DFT results

Q: What does SevenNet-l3i5 (machine-learned potential) give for orthorhombic HfNi3 (Pmmn, #59)?
A: The lowest optical-branch frequency at the BZ center (negative for an imaginary mode) is 74.31 1/cm.

Q: What does PET-OMAD-S (machine-learned potential) give for trigonal BaCd2P2 (P-3m1, #164) (+3% (11-20) biaxial strain, out-of-plane dimension fixed)?
A: The lowest optical-branch frequency at the BZ center (negative for an imaginary mode) is 61.43 1/cm.

Q: What does PET-OMAD-S (machine-learned potential) give for monoclinic La3YSc2Se3S3 (Cm, #8) (keeping the La3YLu2Se3S3 lattice)?
A: The lowest optical-branch frequency at the BZ center (negative for an imaginary mode) is 75.10 1/cm.

Q: What does DFT (r2SCAN) give for MoSi2-type Zr2Pd?
A: The lowest optical-branch frequency at the BZ center (negative for an imaginary mode) is 116.0 1/cm, the e-ph resistivity at 300 K (I ∥ ab) is 19.08 micro-ohm cm, the c-axis electron-phonon resistivity at 300 K is 22.47 micro-ohm cm, the EPC constant λ is 0.406 and the conduction-electron mean free path at 300 K is 7.737 nm.